Calculated properties

At the r2SCAN+D3(BJ) level, monoclinic NbPtS4 (P2/m) shows a unit-cell volume (6 atoms) of 118.4 Å³ and a volume per atom of 19.73 Å³.
At the PBEsol level, trigonal Y2Pt4PbGa (P-31m) shows a unit cell volume (Z = 3) of 465.6 Å³ and a volume per atom of 19.40 Å³.
According to PBEsol, monoclinic TaVS5 (P2/m) has a volume of the unit cell of 281.0 Å³ and a number of formula units Z of 2.
According to PBEsol, monoclinic ordered Sn0.6Si0.4 (Cm) has a cell volume of 568.0 Å³, a number of atoms in the cell of 20 and a volume per atom of 28.40 Å³.